At the r2SCAN+rVV10 level, B1 Ba1 Bi1 S4 (C2/m, no. 12) shows a unit cell volume (28 atoms) of 689.9 Å³.

According to r2SCAN, Cs1 I3 Mn1 (P63/mmc, no. 194) has a unit cell volume (Z = 2) of 413.0 Å³.

At the r2SCAN level, La1 P1 Pd2 Pt1 (P4/nmm, no. 129) shows a unit cell volume of 185.4 Å³ and a number of atoms in the cell of 10.

At the r2SCAN+rVV10 level, Au1 Cl2 I1 (Pnma, no. 62) shows a unit cell volume of 477.1 Å³ and a number of atoms in the cell of 16.

According to LAK, D022 VNi3 has a unit cell volume of 90.80 Å³ and a number of atoms in the cell of 8.

According to r2SCAN, As1 In5 P4 (Imm2, no. 44) has a unit cell volume of 525.6 Å³ and a number of formula units Z of 2.

At the PBEsol level, Mg1 O6 Sn1 Y2 (P-6m2, no. 187) shows a unit cell volume of 132.7 Å³, a number of formula units Z of 1 and a volume per atom of 13.27 Å³.

According to SevenNet-l3i5 (machine-learned potential), Ag1 O8 Ta3 (Pmmn, no. 59) has a unit cell volume of 351.7 Å³ and a number of atoms in the cell of 24.

At the SevenNet-l3i5 (machine-learned potential) level, Ti3VSi2 (Cmmm) (remark: doubtful: it relaxed to a cell whose proportions differ from the given one's by over 8%) shows a unit cell volume of 176.4 Å³ and a number of formula units Z of 2.

According to r2SCAN, Cd1 Se1 (P63/mmc, no. 194) has a unit cell volume of 92.86 Å³ and a number of atoms in the cell of 4.

At the r2SCAN level, Ni3 Pt1 S6 Tl2 (P-3m1, no. 164) shows a unit cell volume of 245.5 Å³ and a number of atoms in the cell of 12.

According to r2SCAN, As1 Nb1 O5 (P212121, no. 19) has a unit cell volume of 426.2 Å³ and a number of formula units Z of 4.

According to PBE, Ge6 Mn6 Ti1 (Immm, no. 71) has a unit cell volume (26 atoms) of 363.0 Å³ and a volume per atom of 13.96 Å³.

According to LDA, Cd1 Cu1 Ga1 (Pmmm, no. 47) has a unit cell volume of 51.27 Å³ and a number of formula units Z of 1.

At the r2SCAN level, As2 Bi1 Lu6 P3 (C2/m, no. 12) shows a unit cell volume of 553.5 Å³, a number of atoms in the cell of 24 and a volume per atom of 23.06 Å³.

At the vdW-DF2 level, ZnInAsTe (R3m) shows a unit cell volume (hexagonal axes) of 389.8 Å³, a number of atoms in the cell of 12 and a volume per atom of 32.48 Å³.

According to r2SCAN+U, Ce1 I1 O2 Sr1 (Cmcm, no. 63) has a unit cell volume of 486.8 Å³ and a number of atoms in the cell of 20.

According to MACE-MPA-0 (machine-learned potential), CaLa2InO (P4/mmm) has a unit cell volume (Z = 1) of 126.3 Å³ and a volume per atom of 25.26 Å³.

At the PBEsol level, Co2 La1 Sn2 Zr1 (P-3m1, no. 164) shows a unit cell volume (6 atoms) of 122.8 Å³.

At the r2SCAN level, N3 O2 Ti8 (R-3m, no. 166) shows a unit cell volume (hexagonal axes, Z = 3) of 446.5 Å³.

At the SevenNet-0 (machine-learned potential) level, O1 S2 Sc2 (P4/nmm, no. 129) shows a unit cell volume (10 atoms) of 175.2 Å³ and a volume per atom of 17.52 Å³.

At the r2SCAN+U level, Cs1 K2 Mn1 O8 P2 (C2/m, no. 12) shows a unit cell volume of 400.7 Å³ and a number of formula units Z of 2.

At the PET-OMAD-S (machine-learned potential) level, C3 Ge1 Sn8 (P3m1, no. 156) shows a unit cell volume of 268.2 Å³ and a number of formula units Z of 1.

At the BEEF-vdW level, Cu2 Nb1 (Immm, no. 71) shows a unit cell volume (Z = 2) of 85.78 Å³.